Computed values

compound; space group; functional; E_em(Mn²⁺) from r²SCAN+U [eV]
calcium dihydroxide; P-3m1; r2SCAN+U, scaled to measurement; 1.69